Simulation summary

compound	symmetry	functional	result
Bi₂Ca₆O₉	P2, no. 3	DFT (r2SCAN)	volume 16 Å³ per atom
Ir₃Th₂Ba	Cmcm, no. 63	DFT-PBE	volume 25 Å³ per atom
indium oxide bromide (InOBr)	Pmmn, no. 59	optB86b-vdW	energy cost of exfoliation per unit area (ΔE_exf) 16.2 meV/Å^2; electron affinity χ of an isolated single layer 4.94 eV
NbTiN₂	P6̄m2, no. 187	DFT (r2SCAN)	minimum optical phonon frequency ω_min at the Γ point (imaginary modes negative) 186.4 cm-1; phonon-limited basal-plane resistivity at room temperature 55.72 uOhm cm; c-axis ρ_e-ph at room temperature 115.7 uOhm cm; e-ph coupling constant 0.787; electronic mean free path ℓ at room temperature 2.521 nm